Computed values

| Formula | Symmetry | Functional | Result |
|---|---|---|---|
| Au1 Ba1 In2 | Cmcm | DFT (r2SCAN) | mean Bader basin volume (Ba) 29.3 Å³; mean Bader basin volume (Au) 28.7 Å³; mean Bader basin volume (In) 28.5 Å³ |
| Ca1 La1 Mg1 Zn1 | F-43m | DFT (r2SCAN) | mean Bader basin volume (Ca) 16.3 Å³; mean Bader basin volume (La) 30.6 Å³; mean Bader basin volume (Mg) 30.0 Å³; mean Bader basin volume (Zn) 35.9 Å³ |
| Sb1 Zr3 | I-4 | DFT (r2SCAN) | mean Bader basin volume (Zr) 20.5 Å³; mean Bader basin volume (Sb) 31.3 Å³ |
| MgIr4Sn6 | I-42m | DFT (r2SCAN) | mean Bader basin volume (Mg) 7.6 Å³; mean Bader basin volume (Ir) 24.4 Å³; mean Bader basin volume (Sn) 21.2 Å³ |
| Ag1 Gd1 Te3 Tl1 | Cmcm | r²SCAN+rVV10 | mean Bader basin volume (Tl) 29.4 Å³; mean Bader basin volume (Ag) 21.8 Å³; mean Bader basin volume (Gd) 18.4 Å³; mean Bader basin volume (Te) 38.4 Å³ |
| Na3 Nb1 Se4 | P-43m | r²SCAN+rVV10 | mean Bader basin volume (Na) 11.2 Å³; mean Bader basin volume (Nb) 16.0 Å³; mean Bader basin volume (Se) 48.2 Å³ |
| Cu5 Mg1 Pd6 | Immm | DFT (r2SCAN) | mean Bader basin volume (Mg) 5.1 Å³; mean Bader basin volume (Pd) 16.8 Å³; mean Bader basin volume (Cu) 11.3 Å³ |
| As6 Ba3 Th2 Zr1 | C2/m | r²SCAN+rVV10 | mean Bader basin volume (Ba) 28.0 Å³; mean Bader basin volume (Th) 23.5 Å³; mean Bader basin volume (Zr) 15.7 Å³; mean Bader basin volume (As) 35.6 Å³ |
| Ag1 Co1 H6 Rb2 | P-3m1 | DFT (r2SCAN) | mean Bader basin volume (Rb) 29.3 Å³; mean Bader basin volume (Co) 10.8 Å³; mean Bader basin volume (Ag) 23.6 Å³; mean Bader basin volume (H) 9.7 Å³ |
| Au1 Na1 S2 | P21/c | DFT (r2SCAN) | mean Bader basin volume (Na) 9.6 Å³; mean Bader basin volume (Au) 21.0 Å³; mean Bader basin volume (S) 27.3 Å³ |
| Ce2 Cs2 Se6 Sn1 | C2/m | r²SCAN+rVV10 | mean Bader basin volume (Cs) 39.2 Å³; mean Bader basin volume (Ce) 19.8 Å³; mean Bader basin volume (Sn) 23.7 Å³; mean Bader basin volume (Se) 38.4 Å³ |
| Cl8 Cs1 K2 Ru1 | P2/m | r²SCAN+rVV10 | mean Bader basin volume (Cs) 37.1 Å³; mean Bader basin volume (K) 19.5 Å³; mean Bader basin volume (Ru) 12.5 Å³; mean Bader basin volume (Cl) 29.0 Å³ |